Computed values

hexagonal sodium peroxide (space group P63/mmc, no. 194) by LDA => lowest optical-branch frequency at the BZ center (negative for an imaginary mode) 111.2 cm^-1, mean high-frequency relative permittivity 2.744, mean long-wavelength refractive index 1.657, signed birefringence (nε − nω) 0.206
cubic antiperovskite Ca3GeO (space group Pm-3m), at 8 GPa by GGA-PBEsol => lowest optical-branch frequency at the BZ center (negative for an imaginary mode) 134.4 cm^-1
MgCd3Se4 (space group P-43m) by r²SCAN => lowest optical-branch frequency at the BZ center (negative for an imaginary mode) 43.14 cm^-1, mean κ_lat (T = 300 K) 5.807 W/mK, average lattice thermal conductivity of the isotopically pure crystal at 300 K 5.918 W/mK
trigonal Sn2GeS2Se4 (space group P3m1, no. 156) by r2SCAN+D3(BJ) => lowest optical-branch frequency at the BZ center (negative for an imaginary mode) 19.27 cm^-1
hexagonal SnMgSeTe (space group P63mc, no. 186) by rVV10 => lowest optical-branch frequency at the BZ center (negative for an imaginary mode) 15.98 cm^-1
tetragonal Ir3Ga2Al (space group P4/mmm, no. 123), +1.5% biaxial strain parallel to (001), zero out-of-plane strain by HSE => lowest optical-branch frequency at the BZ center (negative for an imaginary mode) 67.66 cm^-1
rhombohedral CsInS2 (space group R-3m, no. 166) by vdW-DF2 => lowest optical-branch frequency at the BZ center (negative for an imaginary mode) 55.25 cm^-1
orthorhombic ScZr2ZnCu2Al3 (space group Amm2, no. 38) by GGA-PBEsol => lowest optical-branch frequency at the BZ center (negative for an imaginary mode) 126.6 cm^-1
tetragonal LaCdSi (space group I41md, no. 109), cell parameters taken from LaAgSi by r²SCAN => lowest optical-branch frequency at the BZ center (negative for an imaginary mode) 69.05 cm^-1
monoclinic MgPb2I6 (space group C2/m, no. 12), uniaxial [010] strain of +1.5% by HSE06+D3(BJ) => lowest optical-branch frequency at the BZ center (negative for an imaginary mode) 11.60 cm^-1
monoclinic In2Ga4AsP3Sb2 (space group C2, no. 5), cell parameters taken from In2Al4AsP3Sb2 by r²SCAN => lowest optical-branch frequency at the BZ center (negative for an imaginary mode) 49.53 cm^-1
monoclinic Sr2Mn2CP2 (space group C2/m, no. 12) by PET-OMat-S (machine-learned potential) => lowest optical-branch frequency at the BZ center (negative for an imaginary mode) 102.3 cm^-1
Y3Zn2Ga (space group P4/mmm) by PET-OMat-S (machine-learned potential) => lowest optical-branch frequency at the BZ center (negative for an imaginary mode) 79.93 cm^-1
CsTlSe (space group C2/m) by PET-OMat-S (machine-learned potential) => lowest optical-branch frequency at the BZ center (negative for an imaginary mode) 30.97 cm^-1
cubic KTlGeCl6 (space group F-43m, no. 216) by vdW-DF => lowest optical-branch frequency at the BZ center (negative for an imaginary mode) 24.47 cm^-1
tetragonal SrNi2Si2 (space group I4/mmm, no. 139), -3.6% isotropic strain within the (001) plane by MACE-MPA-0 (machine-learned potential) => lowest optical-branch frequency at the BZ center (negative for an imaginary mode) 118.6 cm^-1